Simulation summary

YSc<sub>2</sub>Hf (R3m)
functional: DFT-r2SCAN
energy above hull: 104 meV/atom
cohesive energy: 4.53 eV/atom
states at Fermi level: 0.83 per eV per atom
unenhanced Sommerfeld coefficient: 7.80 mJ/(mol K²)
density: 5.69 g/cm³
formation energy with spin-orbit coupling: 0.099 eV/atom

VHfTaS<sub>6</sub> (R3)
functional: PBEsol+DMFT
electronic heat capacity coefficient γ: 92.97 mJ/(mol K²)

SrCoRhSi2 (I-4m2)
functional: DFT-r2SCAN
energy above hull: 23 meV/atom
cohesive energy: 4.96 eV/atom
states at Fermi level: 0.30 per eV per atom
unenhanced Sommerfeld coefficient: 3.50 mJ/(mol K²)
density: 5.87 g/cm³

Mg<sub>2</sub>Pd<sub>8</sub>Ag (C2/m)
functional: DFT-r2SCAN
energy above hull: 27 meV/atom
cohesive energy: 3.89 eV/atom
states at Fermi level: 0.69 per eV per atom
unenhanced Sommerfeld coefficient: 17.8 mJ/(mol K²)
density: 9.92 g/cm³

MoPt3 (Pm-3m)
functional: PBEsol+DMFT
electronic heat capacity coefficient γ: 23.428 mJ/(mol K²)

MgFeF<sub>6</sub> (P-1)
functional: r2SCAN+U
isochoric heat capacity (50 K): 26.4 J/(mol K)
isochoric heat capacity (100 K): 74.4 J/(mol K)
isochoric heat capacity (200 K): 135.2 J/(mol K)
isochoric heat capacity (298 K): 163.2 J/(mol K)
isochoric heat capacity (600 K): 188.8 J/(mol K)
isochoric heat capacity (1000 K): 195.2 J/(mol K)

Mg<sub>2</sub>Au<sub>5</sub>Ga (Pbam)
functional: DFT-r2SCAN
energy above hull: 34 meV/atom
cohesive energy: 3.31 eV/atom
states at Fermi level: 0.25 per eV per atom
unenhanced Sommerfeld coefficient: 4.80 mJ/(mol K²)
density: 13.37 g/cm³
formation energy with spin-orbit coupling: -0.396 eV/atom

YGa3 (R-3m)
functional: DFT-r2SCAN
energy above hull: 22 meV/atom
cohesive energy: 3.73 eV/atom
states at Fermi level: 0.27 per eV per atom
unenhanced Sommerfeld coefficient: 2.52 mJ/(mol K²)
density: 6.47 g/cm³

Pd<sub>4</sub>PtZn<sub>5</sub> (P4/mmm)
functional: DFT-r2SCAN
energy above hull: 3 meV/atom
cohesive energy: 3.55 eV/atom
states at Fermi level: 0.20 per eV per atom
unenhanced Sommerfeld coefficient: 4.7 mJ/(mol K²)
density: 11.27 g/cm³
formation energy with spin-orbit coupling: -0.596 eV/atom

LaCo<sub>2</sub>Al<sub>9</sub> (P6/mmm)
functional: DFT-r2SCAN
energy above hull: 0.0 meV/atom
cohesive energy: 4.23 eV/atom
states at Fermi level: 0.30 per eV per atom
unenhanced Sommerfeld coefficient: 8.4 mJ/(mol K²)
density: 4.06 g/cm³

K<sub>3</sub>OCl (Pnma)
functional: r2SCAN+rVV10
isochoric heat capacity (50 K): 51.5 J/(mol K)
isochoric heat capacity (100 K): 88.0 J/(mol K)
isochoric heat capacity (200 K): 112.0 J/(mol K)
isochoric heat capacity (298 K): 118.5 J/(mol K)
isochoric heat capacity (600 K): 123.0 J/(mol K)
isochoric heat capacity (1000 K): 124.0 J/(mol K)

Nb3MnGa2C2 (P3m1)
functional: DFT-r2SCAN
energy above hull: 72 meV/atom
cohesive energy: 5.90 eV/atom
states at Fermi level: 0.36 per eV per atom
unenhanced Sommerfeld coefficient: 6.80 mJ/(mol K²)
density: 7.43 g/cm³

InAsO3 (R3m)
functional: DFT-r2SCAN
vibrational entropy (50 K): 12.0 J/(mol K)
vibrational entropy (100 K): 35.0 J/(mol K)
vibrational entropy (200 K): 78.5 J/(mol K)
vibrational entropy (298 K): 114.0 J/(mol K)
vibrational entropy (600 K): 189.0 J/(mol K)
vibrational entropy (1000 K): 250.0 J/(mol K)

CoPd<sub>2</sub> (C2/m)
functional: DFT-r2SCAN
energy above hull: 30 meV/atom
cohesive energy: 4.30 eV/atom
states at Fermi level: 0.71 per eV per atom
unenhanced Sommerfeld coefficient: 5.01 mJ/(mol K²)
density: 10.86 g/cm³

RuPSe (P2<sub>1</sub>/c)
functional: PET-OMAD-S (machine-learned potential)
lowest optical phonon at the zone centre (negative if imaginary): 124.3 cm⁻¹
mean linear thermal expansion coefficient at 300 K: 5.937 10⁻⁶/K
mean Grüneisen parameter at 300 K: 1.246
heat capacity at constant pressure at 300 K: 66.24 J/(mol K)
entropy at 298.15 K: 69.48 J/(mol K)

MgScTiCSn (Pmmm)
functional: PBEsol+DMFT
electronic heat capacity coefficient γ: 9.190 mJ/(mol K²)

Ba<sub>4</sub>Se<sub>3</sub>Br (I4/mmm)
functional: r2SCAN+rVV10
energy above hull: 6 meV/atom
cohesive energy: 4.60 eV/atom
states at Fermi level: 0.27 per eV per atom
unenhanced Sommerfeld coefficient: 5.12 mJ/(mol K²)
density: 5.05 g/cm³

Tb6Ni2Sn (Immm)
functional: DFT-r2SCAN
remark: 4f levels left out
energy above hull: 39 meV/atom
states at Fermi level: 0.85 per eV per atom
unenhanced Sommerfeld coefficient: 18.00 mJ/(mol K²)
density: 8.58 g/cm³
formation energy with spin-orbit coupling: -0.424 eV/atom

Cd<sub>2</sub>SrO<sub>3</sub> (P-3m1)
functional: DFT-PBEsol
entropy at 298.15 K: 169.20 J/(mol K)

CaBeSe<sub>2</sub> (Cm)
functional: DFT-PBEsol
lowest optical phonon at the zone centre (negative if imaginary): 57.03 cm⁻¹
mean electronic relative permittivity: 5.915
mean linear thermal expansion coefficient at 300 K: 10.68 10⁻⁶/K
mean Grüneisen parameter at 300 K: 0.851
heat capacity at constant pressure at 300 K: 89.92 J/(mol K)
entropy at 298.15 K: 127.92 J/(mol K)

Sm<sub>2</sub>PdGa<sub>12</sub> (P4/nbm)
functional: DFT-r2SCAN
energy above hull: 0.0 meV/atom
states at Fermi level: 0.23 per eV per atom
unenhanced Sommerfeld coefficient: 8.2 mJ/(mol K²)
density: 7.34 g/cm³

palladium diphosphide (PdP<sub>2</sub>) (C2/c)
functional: PET-OMAD-S (machine-learned potential)
lowest optical phonon at the zone centre (negative if imaginary): 121.0 cm⁻¹
mean linear thermal expansion coefficient at 300 K: 4.773 10⁻⁶/K
mean Grüneisen parameter at 300 K: 0.683
heat capacity at constant pressure at 300 K: 63.57 J/(mol K)
entropy at 298.15 K: 70.47 J/(mol K)

Cu<sub>2</sub>Au<sub>4</sub>AlSn (R-3m)
functional: DFT-r2SCAN
energy above hull: 71 meV/atom
cohesive energy: 3.65 eV/atom
states at Fermi level: 0.25 per eV per atom
unenhanced Sommerfeld coefficient: 4.72 mJ/(mol K²)
density: 13.39 g/cm³
formation energy with spin-orbit coupling: -0.113 eV/atom

Co<sub>2</sub>Ge<sub>2</sub>STe<sub>3</sub> (R3m)
functional: PBEsol+DMFT
electronic heat capacity coefficient γ: 13.528 mJ/(mol K²)

MgRuSn<sub>4</sub> (I4/mcm)
functional: DFT-r2SCAN
vibrational entropy (50 K): 26.4 J/(mol K)
vibrational entropy (100 K): 83.4 J/(mol K)
vibrational entropy (200 K): 169.2 J/(mol K)
vibrational entropy (298 K): 225.0 J/(mol K)
vibrational entropy (600 K): 327.0 J/(mol K)
vibrational entropy (1000 K): 403.2 J/(mol K)

NaBa15Sr7GdAs16 (P1)
functional: a learned potential, harmonic, at constant volume, without any electrons' part, on a structure that the potential relaxed and DFT didn't
harmonic heat capacity at 298 K by a learned potential: 972 J/(mol K)

La<sub>3</sub>Mg<sub>2</sub>Ag (P4/mmm)
functional: DFT-r2SCAN
energy above hull: 11 meV/atom
cohesive energy: 3.18 eV/atom
states at Fermi level: 0.79 per eV per atom
unenhanced Sommerfeld coefficient: 11.22 mJ/(mol K²)
density: 5.26 g/cm³

ZrCu<sub>4</sub>Zn<sub>8</sub> (I4/mmm)
functional: DFT-r2SCAN
energy above hull: 0.0 meV/atom
cohesive energy: 2.73 eV/atom
states at Fermi level: 0.32 per eV per atom
unenhanced Sommerfeld coefficient: 9.8 mJ/(mol K²)
density: 8.09 g/cm³

V<sub>3</sub>CN<sub>2</sub> (Ima2)
functional: PBEsol+DMFT
electronic heat capacity coefficient γ: 4.410 mJ/(mol K²)

rock salt tin selenide (SnSe)
functional: DFT-PBEsol
mean linear thermal expansion coefficient at 300 K: 20.23 10⁻⁶/K
mean Grüneisen parameter at 300 K: 2.323
heat capacity at constant pressure at 300 K: 51.06 J/(mol K)
entropy at 298.15 K: 93.80 J/(mol K)
expt.: SnSe (Pnma): heat capacity = 50.6 J/(mol K) (298.15 K), standard entropy = 86.2 J/(mol K) (298 K)

NiMnS<sub>3</sub> (R-3)
functional: DFT-r2SCAN
energy above hull: 75 meV/atom
cohesive energy: 3.98 eV/atom
states at Fermi level: 0.05 per eV per atom
unenhanced Sommerfeld coefficient: 0.55 mJ/(mol K²)
density: 4.41 g/cm³

ordered Ga<sub>0.875</sub>Al<sub>0.125</sub>Sb (F-43m)
functional: r2SCAN+rVV10
volume at 300 K: 28.72 Å³/atom
density at 300 K: 5.38 g/cm³
static bulk modulus: 56 GPa
bulk modulus at 0 K: 55 GPa
bulk modulus at 300 K: 55 GPa
heat capacity at constant pressure at 300 K: 47.4 J/(mol K)